Crystal & Symmetry & System & Theory & Median free path (heat carriers) [nm] & Median speed (heat carriers) [km/s] & Median lifetime (heat carriers) [ps] \\
\hline
La$_{3}$NiInS$_{7}$ (lanthanum nickel indium sulfide) & P6$_{3}$ & at 600 K & r2SCAN & 14 & 2.1 & 6.9 \\
ordered Ba$_{0.2}$Sr$_{0.8}$O & C2/m & at 300 K & r2SCAN & 39 & 2.8 & 12 \\
B1 O3 Y1 & P$\bar{1}$ & at 300 K & r2SCAN & 17 & 3.3 & 3.9 \\
β-Ca$_{3}$Al$_{2}$N$_{4}$ & - & at 300 K & r2SCAN & 42 & 4.7 & 8.0 \\